{"formula": "CsKTi2Br8", "sg": "P-1", "xc": "r2SCAN+U+rVV10", "electron effective mass along a direction 19° from [100] [m_0]": 17, "electron effective mass along a direction 22° from [111] [m_0]": 30}
{"formula": "tetragonal ordered YIn0.5Al0.5", "sg": "No. 123", "xc": "r²SCAN", "compression modulus [GPa]": 64}
{"formula": "tetragonal Ca-Ru-Ga compound Ca2Ru5Ga9", "sg": "No. 139", "xc": "r²SCAN", "formation energy from the elements [eV atom⁻¹]": -0.5}
{"formula": "monoclinic C2H5ClN6PbS", "sg": "No. 14", "xc": "HSE", "calculated band gap of the monolayer [eV]": 4.13}